| Compound | Symmetry | Case | Functional | Remark | Result |
|---|---|---|---|---|---|
| 2H-LiNbS2 | No. 194 | 3 GPa | DFT (PBEsol) | - | frequency of the lowest Γ-point optical mode (negative values denote imaginary frequencies) 68.19 1/cm; average κL at 300 K 17.80 W m-1 K-1; in-plane (⊥ c) lattice thermal conductivity at 300 K 23.86 W m-1 K-1; κL,c(300 K) 5.673 W m-1 K-1; mean phonon thermal conductivity κph at 300 K, excluding phonon-isotope scattering 18.16 W m-1 K-1 |
| antifluorite Na2Se | Fm-3m | +1% biaxial strain in the (111) plane | DFT (PBEsol) | - | frequency of the lowest Γ-point optical mode (negative values denote imaginary frequencies) 152.1 1/cm; average κL at 300 K 3.801 W m-1 K-1; in-plane (⊥ c) lattice thermal conductivity at 300 K 3.724 W m-1 K-1; κL,c(300 K) 3.955 W m-1 K-1; mean phonon thermal conductivity κph at 300 K, excluding phonon-isotope scattering 3.839 W m-1 K-1 |
| In5AlP4As2 | Cm | - | MACE-MPA-0 (machine-learned potential) | - | frequency of the lowest Γ-point optical mode (negative values denote imaginary frequencies) 55.94 1/cm |
| hexagonal tungsten carbide | - | +2.25% isotropic strain within the (10-10) plane | DFT (r2SCAN) | - | frequency of the lowest Γ-point optical mode (negative values denote imaginary frequencies) 500.2 1/cm |
| WGeC2 | No. 160 | - | MACE-MPA-0 (machine-learned potential) | - | frequency of the lowest Γ-point optical mode (negative values denote imaginary frequencies) 110.2 1/cm |
| NbSiC2 | No. 115 | - | DFT (PBEsol) | - | frequency of the lowest Γ-point optical mode (negative values denote imaginary frequencies) 98.04 1/cm |
| NbTa2CN2 | No. 187 | - | PET-OMAD-S (machine-learned potential) | - | frequency of the lowest Γ-point optical mode (negative values denote imaginary frequencies) 116.9 1/cm |
| alpha-titanium | No. 194 | - | DFT (PBEsol) | doubtful | frequency of the lowest Γ-point optical mode (negative values denote imaginary frequencies) 126.7 1/cm |
| wurtzite germanium carbide | No. 186 | - | DFT (PBEsol) | - | frequency of the lowest Γ-point optical mode (negative values denote imaginary frequencies) 150.0 1/cm; average κL at 300 K 249.4 W m-1 K-1; in-plane (⊥ c) lattice thermal conductivity at 300 K 253.7 W m-1 K-1; κL,c(300 K) 240.8 W m-1 K-1; mean phonon thermal conductivity κph at 300 K, excluding phonon-isotope scattering 844.2 W m-1 K-1 |
| ordered AlSe0.5S0.5 | No. 187 | -1.6% isotropic strain within the (0001) plane | PET-OMat-S+D3(BJ) (machine-learned potential) | - | frequency of the lowest Γ-point optical mode (negative values denote imaginary frequencies) 25.41 1/cm |
| ZrTaSi2 | R-3m | - | DFT (PBEsol) | - | frequency of the lowest Γ-point optical mode (negative values denote imaginary frequencies) 143.5 1/cm; basal-plane resistivity due to electron-phonon scattering at 300 K 46.49 μΩ cm; phonon-limited resistivity along the c axis at 300 K 49.59 μΩ cm; total EPC strength λ 0.807; electron mean free path (EMFP) at 300 K 2.828 nm |
| cubic ReO3 | Pm-3m | at 5 GPa | MACE-MPA-0 (machine-learned potential) | - | frequency of the lowest Γ-point optical mode (negative values denote imaginary frequencies) 238.9 1/cm |
| SrCd2As2 | No. 164 | +2.4% biaxial strain parallel to (0001), zero out-of-plane strain | DFT (PBEsol) | - | frequency of the lowest Γ-point optical mode (negative values denote imaginary frequencies) 56.17 1/cm |
| zinc blende aluminum phosphide | No. 216 | +1.6% isotropic strain within the (110) plane | DFT (LDA) | - | frequency of the lowest Γ-point optical mode (negative values denote imaginary frequencies) 428.0 1/cm |
| zinc blende cadmium telluride | - | -2% isotropic strain within the (001) plane | LAK | - | frequency of the lowest Γ-point optical mode (negative values denote imaginary frequencies) 129.6 1/cm |
| TiNb2N3 | No. 187 | - | DFT (PBEsol) | - | frequency of the lowest Γ-point optical mode (negative values denote imaginary frequencies) 166.5 1/cm |
| CaMgGe2O6 | No. 148 | - | DFT (PBEsol) | - | frequency of the lowest Γ-point optical mode (negative values denote imaginary frequencies) 152.0 1/cm; average high-frequency dielectric constant 3.267; average linear thermal expansion coefficient at 300 K 7.729 10⁻⁶/K; CTE perpendicular to c at 300 K 7.260 10⁻⁶/K; linear thermal expansivity along c at 300 K 8.668 10⁻⁶/K; thermodynamic Grüneisen parameter γth at 300 K 1.010 |
| antifluorite sodium telluride | - | -1.6% isotropic strain within the (001) plane | DFT (PBEsol) | - | frequency of the lowest Γ-point optical mode (negative values denote imaginary frequencies) 142.2 1/cm; average κL at 300 K 4.074 W m-1 K-1; in-plane (⊥ c) lattice thermal conductivity at 300 K 4.081 W m-1 K-1; κL,c(300 K) 4.059 W m-1 K-1; mean phonon thermal conductivity κph at 300 K, excluding phonon-isotope scattering 4.121 W m-1 K-1 |
| beta-brass (CuZn) | No. 221 | +1% isotropic strain within the (111) plane | DFT (r2SCAN) | - | frequency of the lowest Γ-point optical mode (negative values denote imaginary frequencies) 196.6 1/cm |
| GeBi2Te4 | - | freestanding sheet, under an in-plane biaxial strain of +3% | DFT (PBE) | - | frequency of the lowest Γ-point optical mode (negative values denote imaginary frequencies) -49.60 1/cm |
| Mg2SbBr | R-3m | - | DFT (PBE) | - | frequency of the lowest Γ-point optical mode (negative values denote imaginary frequencies) -35.01 1/cm |
| ZrSi2N3 | No. 164 | - | DFT (PBEsol) | - | frequency of the lowest Γ-point optical mode (negative values denote imaginary frequencies) 114.7 1/cm |
| TlYS2 | No. 166 | in the KYS2 lattice | DFT (LDA) | - | frequency of the lowest Γ-point optical mode (negative values denote imaginary frequencies) 57.31 1/cm |
| SnWO5 | No. 6 | - | PET-OMat-S (machine-learned potential) | - | frequency of the lowest Γ-point optical mode (negative values denote imaginary frequencies) 52.28 1/cm |